Calculated properties

Calculations on orthorhombic Sr$_{3}$Al$_{2}$Si$_{2}$ (Immm, No. 71) with r2SCAN meta-GGA yield a vibrational entropy (50 K) of 23.8 J/(mol K), a vibrational entropy (100 K) of 79.8 J/(mol K), a vibrational entropy (200 K) of 170.8 J/(mol K), a vibrational entropy (298 K) of 233.1 J/(mol K), a vibrational entropy (600 K) of 350.0 J/(mol K) and a vibrational entropy (1000 K) of 438.2 J/(mol K).
With r2SCAN meta-GGA, we obtain for B20 cobalt monosilicide (CoSi) a vibrational entropy (50 K) of 1.0 J/(mol K), a vibrational entropy (100 K) of 6.8 J/(mol K), a vibrational entropy (200 K) of 24.6 J/(mol K), a vibrational entropy (298 K) of 40.0 J/(mol K), a vibrational entropy (600 K) of 71.8 J/(mol K) and a vibrational entropy (1000 K) of 96.6 J/(mol K). Experiment gives it a standard entropy of 42.7 J/(mol K) (298 K).
With r2SCAN+rVV10, we obtain for HgGa4As4Se (R3m) a vibrational entropy (50 K) of 59 J/(mol K), a vibrational entropy (100 K) of 139 J/(mol K), a vibrational entropy (200 K) of 271 J/(mol K), a vibrational entropy (298 K) of 361 J/(mol K), a vibrational entropy (600 K) of 530 J/(mol K) and a vibrational entropy (1000 K) of 656 J/(mol K).
With r2SCAN+U, we obtain for K2NiF4-type SrLaCoO$_{4}$ (I4mm, No. 107) a vibrational entropy (50 K) of 7.7 J/(mol K), a vibrational entropy (100 K) of 34.3 J/(mol K), a vibrational entropy (200 K) of 96.6 J/(mol K), a vibrational entropy (298 K) of 148.4 J/(mol K), a vibrational entropy (600 K) of 256.9 J/(mol K) and a vibrational entropy (1000 K) of 343.0 J/(mol K).
With r2SCAN meta-GGA, we obtain for cubic Cr$_{23}$C$_{6}$ (Fm$\bar{3}$m, No. 225) a vibrational entropy (50 K) of 17 J/(mol K), a vibrational entropy (100 K) of 113 J/(mol K), a vibrational entropy (200 K) of 374 J/(mol K), a vibrational entropy (298 K) of 594 J/(mol K), a vibrational entropy (600 K) of 1047 J/(mol K) and a vibrational entropy (1000 K) of 1406 J/(mol K). Experiment gives it a standard entropy of 145.8 cal/(mol K) (298 K).
With r2SCAN meta-GGA, we obtain for cubic Ba$_{2}$CaIrO$_{6}$ (Fm$\bar{3}$m, No. 225) a vibrational entropy (50 K) of 27 J/(mol K), a vibrational entropy (100 K) of 83 J/(mol K), a vibrational entropy (200 K) of 180 J/(mol K), a vibrational entropy (298 K) of 255 J/(mol K), a vibrational entropy (600 K) of 410 J/(mol K) and a vibrational entropy (1000 K) of 533 J/(mol K).
Calculations on double perovskite calcium magnesium tungstate (Ca2MgWO6) with r2SCAN meta-GGA yield a vibrational entropy (50 K) of 9 J/(mol K), a vibrational entropy (100 K) of 40 J/(mol K), a vibrational entropy (200 K) of 118 J/(mol K), a vibrational entropy (298 K) of 187 J/(mol K), a vibrational entropy (600 K) of 337 J/(mol K) and a vibrational entropy (1000 K) of 458 J/(mol K).
With r2SCAN meta-GGA, we obtain for cubic Mn$_{3}$SnC (Pm$\bar{3}$m, No. 221) a vibrational entropy (50 K) of 10.5 J/(mol K), a vibrational entropy (100 K) of 42.0 J/(mol K), a vibrational entropy (200 K) of 98.0 J/(mol K), a vibrational entropy (298 K) of 139.5 J/(mol K), a vibrational entropy (600 K) of 220.0 J/(mol K) and a vibrational entropy (1000 K) of 282.0 J/(mol K).
With r2SCAN meta-GGA, we obtain for orthorhombic SrCaZnP$_{2}$ (Cmc2$_{1}$, No. 36) a vibrational entropy (50 K) of 14.5 J/(mol K), a vibrational entropy (100 K) of 50.0 J/(mol K), a vibrational entropy (200 K) of 113.5 J/(mol K), a vibrational entropy (298 K) of 158.0 J/(mol K), a vibrational entropy (600 K) of 241.5 J/(mol K) and a vibrational entropy (1000 K) of 304.5 J/(mol K).
Calculations on Cs6PbS4 (P63mc) with r2SCAN+rVV10 yield a vibrational entropy (50 K) of 144 J/(mol K), a vibrational entropy (100 K) of 286 J/(mol K), a vibrational entropy (200 K) of 460 J/(mol K), a vibrational entropy (298 K) of 565 J/(mol K), a vibrational entropy (600 K) of 756 J/(mol K) and a vibrational entropy (1000 K) of 895 J/(mol K).
Calculations on cubic Ag$_{3}$VSe$_{4}$ (P$\bar{4}$3m, No. 215) with r2SCAN+rVV10 yield a vibrational entropy (50 K) of 69.6 J/(mol K), a vibrational entropy (100 K) of 144.0 J/(mol K), a vibrational entropy (200 K) of 255.2 J/(mol K), a vibrational entropy (298 K) of 328.8 J/(mol K), a vibrational entropy (600 K) of 464.0 J/(mol K) and a vibrational entropy (1000 K) of 564.8 J/(mol K).
With r2SCAN meta-GGA, we obtain for monoclinic Na$_{5}$AgGe$_{2}$S$_{7}$ (C2/c, No. 15) a vibrational entropy (50 K) of 69 J/(mol K), a vibrational entropy (100 K) of 189 J/(mol K), a vibrational entropy (200 K) of 381 J/(mol K), a vibrational entropy (298 K) of 513 J/(mol K), a vibrational entropy (600 K) of 764 J/(mol K) and a vibrational entropy (1000 K) of 951 J/(mol K).
With r2SCAN meta-GGA, we obtain for monoclinic Y$_{2}$IrO$_{6}$ (P2$_{1}$/c, No. 14) a vibrational entropy (50 K) of 14.4 J/(mol K), a vibrational entropy (100 K) of 48.6 J/(mol K), a vibrational entropy (200 K) of 121.5 J/(mol K), a vibrational entropy (298 K) of 183.6 J/(mol K), a vibrational entropy (600 K) of 319.5 J/(mol K) and a vibrational entropy (1000 K) of 429.3 J/(mol K).
Calculations on orthorhombic MnThTe$_{3}$ (Cmcm, No. 63) with r2SCAN+rVV10 yield a vibrational entropy (50 K) of 39.0 J/(mol K), a vibrational entropy (100 K) of 98.5 J/(mol K), a vibrational entropy (200 K) of 176.0 J/(mol K), a vibrational entropy (298 K) of 224.0 J/(mol K), a vibrational entropy (600 K) of 310.0 J/(mol K) and a vibrational entropy (1000 K) of 373.5 J/(mol K).
With r2SCAN meta-GGA, we obtain for rhombohedral NiCr$_{3}$S$_{6}$ (R$\bar{3}$, No. 148) a vibrational entropy (50 K) of 15 J/(mol K), a vibrational entropy (100 K) of 65 J/(mol K), a vibrational entropy (200 K) of 175 J/(mol K), a vibrational entropy (298 K) of 259 J/(mol K), a vibrational entropy (600 K) of 423 J/(mol K) and a vibrational entropy (1000 K) of 548 J/(mol K).
Calculations on triclinic MnIn(BO$_{3}$)$_{2}$ (P$\bar{1}$, No. 2) with r2SCAN+U yield a vibrational entropy (50 K) of 6 J/(mol K), a vibrational entropy (100 K) of 28 J/(mol K), a vibrational entropy (200 K) of 87 J/(mol K), a vibrational entropy (298 K) of 142 J/(mol K), a vibrational entropy (600 K) of 272 J/(mol K) and a vibrational entropy (1000 K) of 386 J/(mol K).
With r2SCAN+rVV10, we obtain for ZnC2O4·2H2O (C2/c) a vibrational entropy (50 K) of 14 J/(mol K), a vibrational entropy (100 K) of 48 J/(mol K), a vibrational entropy (200 K) of 118 J/(mol K), a vibrational entropy (298 K) of 179 J/(mol K), a vibrational entropy (600 K) of 321 J/(mol K) and a vibrational entropy (1000 K) of 450 J/(mol K).
With r2SCAN meta-GGA, we obtain for tetragonal Hf$_{2}$Ge (I4/mcm, No. 140) a vibrational entropy (50 K) of 9.9 J/(mol K), a vibrational entropy (100 K) of 36.6 J/(mol K), a vibrational entropy (200 K) of 78.6 J/(mol K), a vibrational entropy (298 K) of 106.5 J/(mol K), a vibrational entropy (600 K) of 157.5 J/(mol K) and a vibrational entropy (1000 K) of 195.6 J/(mol K).
With r2SCAN meta-GGA, we obtain for huntite-type YGa3(BO3)4 (R32) a vibrational entropy (50 K) of 12 J/(mol K), a vibrational entropy (100 K) of 58 J/(mol K), a vibrational entropy (200 K) of 174 J/(mol K), a vibrational entropy (298 K) of 284 J/(mol K), a vibrational entropy (600 K) of 540 J/(mol K) and a vibrational entropy (1000 K) of 768 J/(mol K).
With r2SCAN+rVV10, we obtain for monoclinic AgCuIn$_{2}$Te$_{2}$Se$_{2}$ (C2, No. 5) a vibrational entropy (50 K) of 69.6 J/(mol K), a vibrational entropy (100 K) of 155.2 J/(mol K), a vibrational entropy (200 K) of 274.4 J/(mol K), a vibrational entropy (298 K) of 349.6 J/(mol K), a vibrational entropy (600 K) of 487.2 J/(mol K) and a vibrational entropy (1000 K) of 588.0 J/(mol K).
With r2SCAN+rVV10, we obtain for orthorhombic In$_{2}$SiF$_{6}$ (Fmmm, No. 69) a vibrational entropy (50 K) of 49.5 J/(mol K), a vibrational entropy (100 K) of 108.0 J/(mol K), a vibrational entropy (200 K) of 195.3 J/(mol K), a vibrational entropy (298 K) of 261.9 J/(mol K), a vibrational entropy (600 K) of 400.5 J/(mol K) and a vibrational entropy (1000 K) of 510.3 J/(mol K).
With r2SCAN meta-GGA, we obtain for Na2PdS2 (Cmc21) a vibrational entropy (50 K) of 14.5 J/(mol K), a vibrational entropy (100 K) of 50.5 J/(mol K), a vibrational entropy (200 K) of 114.0 J/(mol K), a vibrational entropy (298 K) of 158.5 J/(mol K), a vibrational entropy (600 K) of 242.0 J/(mol K) and a vibrational entropy (1000 K) of 305.0 J/(mol K).
With r2SCAN+U, we obtain for rhombohedral Sc$_{3}$VO$_{6}$ (R$\bar{3}$, No. 148) a vibrational entropy (50 K) of 4 J/(mol K), a vibrational entropy (100 K) of 26 J/(mol K), a vibrational entropy (200 K) of 96 J/(mol K), a vibrational entropy (298 K) of 163 J/(mol K), a vibrational entropy (600 K) of 313 J/(mol K) and a vibrational entropy (1000 K) of 434 J/(mol K).
With r2SCAN+rVV10, we obtain for tetragonal MgMn$_{3}$Te$_{4}$ (P$\bar{4}$m2, No. 115) a vibrational entropy (50 K) of 66.4 J/(mol K), a vibrational entropy (100 K) of 144.8 J/(mol K), a vibrational entropy (200 K) of 259.2 J/(mol K), a vibrational entropy (298 K) of 332.8 J/(mol K), a vibrational entropy (600 K) of 469.6 J/(mol K) and a vibrational entropy (1000 K) of 570.4 J/(mol K).
Calculations on cubic In$_{3}$AlP$_{4}$ (P$\bar{4}$3m, No. 215) with r2SCAN meta-GGA yield a vibrational entropy (50 K) of 27.2 J/(mol K), a vibrational entropy (100 K) of 76.0 J/(mol K), a vibrational entropy (200 K) of 164.0 J/(mol K), a vibrational entropy (298 K) of 230.4 J/(mol K), a vibrational entropy (600 K) of 360.8 J/(mol K) and a vibrational entropy (1000 K) of 460.8 J/(mol K).
With r2SCAN+rVV10, we obtain for monoclinic Cu$_{2}$HgSnTeSe$_{3}$ (Cm, No. 8) a vibrational entropy (50 K) of 65.6 J/(mol K), a vibrational entropy (100 K) of 148.8 J/(mol K), a vibrational entropy (200 K) of 265.6 J/(mol K), a vibrational entropy (298 K) of 341.6 J/(mol K), a vibrational entropy (600 K) of 478.4 J/(mol K) and a vibrational entropy (1000 K) of 579.2 J/(mol K).
Calculations on Ba6PtRu2O12Cl2 (P-3m1) with r2SCAN meta-GGA yield a vibrational entropy (50 K) of 85 J/(mol K), a vibrational entropy (100 K) of 235 J/(mol K), a vibrational entropy (200 K) of 476 J/(mol K), a vibrational entropy (298 K) of 656 J/(mol K), a vibrational entropy (600 K) of 1019 J/(mol K) and a vibrational entropy (1000 K) of 1302 J/(mol K).
Calculations on gillardite (Cu$_{3}$Ni(OH)$_{6}$Cl$_{2}$) with r2SCAN+U yield a vibrational entropy (50 K) of 22 J/(mol K), a vibrational entropy (100 K) of 77 J/(mol K), a vibrational entropy (200 K) of 194 J/(mol K), a vibrational entropy (298 K) of 293 J/(mol K), a vibrational entropy (600 K) of 517 J/(mol K) and a vibrational entropy (1000 K) of 707 J/(mol K).
Calculations on monoclinic strontium hydroxide bromide (Sr(OH)Br) (C2/m, No. 12) with r2SCAN meta-GGA yield a vibrational entropy (50 K) of 18.4 J/(mol K), a vibrational entropy (100 K) of 45.6 J/(mol K), a vibrational entropy (200 K) of 87.6 J/(mol K), a vibrational entropy (298 K) of 117.2 J/(mol K), a vibrational entropy (600 K) of 176.0 J/(mol K) and a vibrational entropy (1000 K) of 222.0 J/(mol K).
With r2SCAN meta-GGA, we obtain for rhombohedral CdGa$_{4}$As$_{4}$S (R3m, No. 160) a vibrational entropy (50 K) of 43 J/(mol K), a vibrational entropy (100 K) of 117 J/(mol K), a vibrational entropy (200 K) of 244 J/(mol K), a vibrational entropy (298 K) of 333 J/(mol K), a vibrational entropy (600 K) of 501 J/(mol K) and a vibrational entropy (1000 K) of 626 J/(mol K).
With r2SCAN meta-GGA, we obtain for Ba2YBiO6 (C2/m) a vibrational entropy (50 K) of 28 J/(mol K), a vibrational entropy (100 K) of 87 J/(mol K), a vibrational entropy (200 K) of 192 J/(mol K), a vibrational entropy (298 K) of 271 J/(mol K), a vibrational entropy (600 K) of 429 J/(mol K) and a vibrational entropy (1000 K) of 553 J/(mol K).
Calculations on tetragonal Sr$_{2}$As (I4/mmm, No. 139) with r2SCAN+rVV10 yield a vibrational entropy (50 K) of 23.1 J/(mol K), a vibrational entropy (100 K) of 59.1 J/(mol K), a vibrational entropy (200 K) of 105.9 J/(mol K), a vibrational entropy (298 K) of 134.7 J/(mol K), a vibrational entropy (600 K) of 186.3 J/(mol K) and a vibrational entropy (1000 K) of 224.4 J/(mol K).